DFT results

RuAl(110) contact to monolayer PdSe2; r2SCAN+rVV10 (remark: the sheet didn't stay whole); unrelaxed work of separation: 4.389 J/m²; spacing: 2.11 Å; work function of the contact: 4.836 eV; change of vacuum level on adding the sheet: 0.322 eV
AlScTiZr(100) surface in P4/nmm, 10.4 Å thick film; r2SCAN+SOC; calculated band gap: 0.00 eV
BVO4 in I41/amd, on the lattice of BTaO4; HSE06; calculated band gap: 1.95 eV
La6Ir3Ag in P21/m; r²SCAN; shear modulus: 14.7 GPa; Young's modulus: 40.3 GPa; Poisson ratio: 0.37; density: 8.31 g/cm³; hydrostatic bulk modulus: 48.4 GPa; universal anisotropy index: 0.83
As3Cu12S16V in R3c; r²SCAN; volume: 18.1 Å³/atom
VIrGa in I4mm; HSE06; volume: 13.7 Å³/atom
Ag2FeF6 in C2/m; r2SCAN+U; site moments (Ag): -0.28 μB; site moments (Fe): 4.00 μB
an amorphous solid of 54.8% PbO, 18.3% Bi2O3, 9.1% Al2O3, 17.8% SiO2 by moles; r2SCAN+rVV10 (remark: a learned potential made the glass); electronic dielectric constant: 4.41; static dielectric constant: 17.4
BaBiF7Zn in P21/c; r2SCAN shifted to the HSE06 gap; onset of direct absorption at 1 per μm: 6.79 eV; calculated onset above band gap: 0.07 eV; onset of direct absorption at 10 per μm: 6.87 eV; direct absorption at 589 nm: 0.00 per μm; efficiency of an ideal solar cell 0.5 μm thick by direct absorption: 0.0 %
MgRh2 in Fd-3m, Ca on the Mg site, 1-in-8 replacement; PET-OMat-S (machine-learned potential); substitution energy: -0.41 eV
AlCu7La2 in P-4m2; r²SCAN; bulk modulus: 92 GPa
HgO2Zn in C2/c, -3% biaxial strain parallel to (001); GGA-PBEsol (remark: doubtful); static dielectric constant: 14.6
AsIn2Sr in Amm2; r2SCAN+rVV10; electrons per atom (filled shells, In 5s): 1.4; band centre from the Fermi level (filled shells, In 5s): -5.00 eV; electrons per atom (filled shells, In 5p): 1.9; electrons per atom (filled shells, As 4s): 1.7; band centre from the Fermi level (filled shells, As 4s): -10.63 eV; electrons per atom (filled shells, As 4p): 4.1
FeCoAl2 in P4/mmm; r²SCAN; volume: 11.7 Å³/atom
C2F4 (TFE) in P21/c, at p = 6 GPa; G0W0+BSE; binding energy of the lowest direct exciton: 3.771 eV; energy of the lowest bright exciton: 7.448 eV; refractive index at 589 nm with excitons: 1.516
Ca4F10Mn in R-3m; r2SCAN+U; vibrational free energy (50 K): 47 meV/atom; vibrational free energy (100 K): 46 meV/atom; vibrational free energy (200 K): 35 meV/atom; vibrational free energy (298 K): 15 meV/atom; vibrational free energy (600 K): -86 meV/atom; vibrational free energy (1000 K): -279 meV/atom
AlAsIn3N3 in P3m1, neutral missing N atom (site 3 of 3), 32-atom supercell; r2SCAN+SOC; density of states within about 0.4 eV of the Fermi level: 0.122 states/eV per atom
Ag2GeTeO6 in P-31c; r2SCAN shifted to the HSE06 gap; refractive index at 589 nm (across c): 2.09; refractive index at 589 nm (along c): 2.16
TlZnZr6 in P4/mmm; r²SCAN; bulk modulus: 99 GPa
ZrGeO4 (zirconium germanate) in I41/a; r²SCAN; band edge's slope at 300 K (valence edge at a fixed lattice): 0.39 meV/K; band edge's zero point shift (valence edge at a fixed lattice): 304 meV; band edge's shift at 300 K (valence edge at a fixed lattice): 363 meV
Al2Cu2SeTe3(101) surface in C2; r²SCAN; surface energy: 0.43 J/m2
PbB4O7 (lead tetraborate) in Pmn21; r²SCAN; energy above hull: 0.0 meV/atom; cohesive energy: 6.38 eV/atom; density: 5.85 g/cm³; formation energy with spin-orbit coupling: -2.394 eV/atom [observed: density = 5.85 g/cm³, formation enthalpy = -2858 kJ/mol (298 K)]
Ge2Pt7Y in I4/mmm; r²SCAN; unscreened plasma energy of free electrons: 4.26 eV; least unscreened plasma energy over polarisations: 3.77 eV; lowest plasmon: 18.94 eV; sunlight absorbed by an opaque piece: 43 %; daylight through a 10 nm film: 18 %; width of hyperbolic range: 0.00 eV
Be4CrIr in F-43m; r²SCAN; electrons outside the atoms per formula unit: 2.74